Computed values

compound, space group, theory, conventional cell volume [Å³], number of atoms in the cell
MgCd2HgTe4, "Cm, No. 8", PBEsol, 545.7, 16